Computed values

1. Fm-3m LaTe (100) on P-4m2 InGaP2 (001) [zincblende (100)]: r²SCAN+rVV10 with HSE06 band edges (remark: this method failed a lab check: a barrier's change between two metals on one substrate) ΦBn 0.55 eV, ΦBp 1.23 eV
2. Pm-3m LaB6 (111) on I-42d SiO2 (101): r²SCAN+rVV10 with HSE06 band edges (remark: this method failed a lab check: a barrier's change between two metals on one substrate) ΦBn 3.38 eV, ΦBp 4.44 eV
3. R-3m PtCoO2 (0001) on Cmc21 Al4CO4 (110): r²SCAN+rVV10 with HSE06 band edges (remark: this method failed a lab check: a barrier's change between two metals on one substrate) ΦBn 2.76 eV, ΦBp 2.45 eV
4. Pb (111)/GaS monolayer contact: r²SCAN+rVV10 with HSE06 band edges (remark: this method failed a lab check: a barrier's change between two contacts, against spectra) ΦBn 0.492 eV, ΦBp 2.78 eV
5. Mo (110) in contact with Si-ended X1 oxyorthosilicate-structured La2SiO5 (010): r²SCAN+rVV10 with HSE06 band edges ΦBn 1.87 eV
6. Ge in place of Si at the interface of NiSi2(001) on Si(001), 1.69×10¹⁴ per cm²: r²SCAN (remark: an idealized interface; this method failed its lab check) n-type Schottky barrier height 0.21 eV, valence-band Schottky barrier 0.57 eV
7. TiAl (101) in contact with β-YF3-structured YF3 (001): r²SCAN+rVV10 with HSE06 band edges ΦBn 3.34 eV
8. R32 Ni3S2 (10-11) on R-3m MgAl2Se4 (0001): r²SCAN+rVV10 with HSE06 band edges (remark: this method failed a lab check: a barrier's change between two metals on one substrate) ΦBn 1.02 eV, ΦBp 0.934 eV
9. P21/m HfTe3(001) on F-43m SiC(100): r²SCAN+rVV10 with HSE06 band edges (remark: this method failed a lab check: a barrier's change between two metals on one substrate) ΦBn -0.144 eV, ΦBp 2.37 eV
10. LaC2 on AlGaAs2(110): r²SCAN with HSE06 band edges (remark: this method failed its lab check) ΦBn 0.57 eV, ΦBp 1.17 eV
11. Co (0001) in contact with zircon-structured HfSiO4 (100): r²SCAN+rVV10 with HSE06 band edges ΦBn 2.69 eV
12. I4/mcm Ta2B (101) on F-43m GaN (110): r²SCAN+rVV10 with HSE06 band edges (remark: this method failed a lab check: a barrier's change between two metals on one substrate) ΦBn 0.515 eV, ΦBp 2.49 eV
13. P42/mnm TaO2(100) on I-42d ZnSnSb2(110): r²SCAN+rVV10 with HSE06 band edges (remark: this method failed a lab check: a barrier's change between two metals on one substrate) ΦBn 0.17 eV, ΦBp 0.19 eV
14. P63/mmc Ti3Al (10-10) on Pnnm InS (010): r²SCAN+rVV10 with HSE06 band edges (remark: this method failed a lab check: a barrier's change between two metals on one substrate) ΦBn 1.06 eV, ΦBp 0.83 eV
15. a-Hf0.6Ti0.4O2/4H-SiC interface: r²SCAN with hybrid band edges (remark: a learned potential made the glass; this method failed a lab check: barrier for electrons) electron barrier height 0.229 eV
16. Fd-3m ZrW2 (100) on I-42m Cu2HgGeS4 (001): r²SCAN+rVV10 with HSE06 band edges (remark: this method failed a lab check: a barrier's change between two metals on one substrate) ΦBn 0.58 eV, ΦBp 0.51 eV